Computed values

formula	symmetry	method	atomic volume [Å³ per atom]
Ca2GaPd4Sb3	P-4m2	DFT-r2SCAN	21.4
Cu2MgSiTe3Se	Cm	r2SCAN+rVV10	25.9